Task: estimate the ab initio molecular dynamics (r²SCAN, at a learned potential's melting point) result for Sr2Mg12Pb7 intermetallic (#147).
Answer: ΔH_fus (AIMD) 363 kJ/mol, volume change on melting 6.8 %, solid-phase volume V_s at the calculated T_m (AIMD) 28.48 A^3/atom, melt density from ab initio molecular dynamics at the calculated melting temperature 4.98 g/cm^3 and electronic density of states at the Fermi energy, N(E_F), in the molten state at the predicted melting temperature (ab initio MD) 0.43 per eV and atom

Q: What does r2SCAN meta-GGA give for Sr3Rh2Ge7 (Cmmm)?
A: The hull distance is 132 meV/atom, the atomisation energy per atom is 4.13 eV atom⁻¹, the total density of states (TDOS) at E_F is 0.46 per eV per atom, the band value of the electronic specific heat coefficient is 12.8 mJ/(mol K²) and the calculated density is 6.29 g/cm^3.

Task: estimate the PBEsol+DMFT result for the (11-20) face of PtPdNi2 intermetallic (#160) (5.3 Å thin film).
Answer: linear specific heat coefficient γ 42.16 mJ/(mol K²)

Q: What does r2SCAN meta-GGA give for YPd4Au intermetallic (#216)?
A: The hull distance is 24 meV/atom, the atomisation energy per atom is 4.60 eV atom⁻¹, the total density of states (TDOS) at E_F is 0.50 per eV per atom, the band value of the electronic specific heat coefficient is 7.08 mJ/(mol K²), the calculated density is 11.35 g/cm^3 and the ΔE_f with SOC is -0.607 eV atom⁻¹.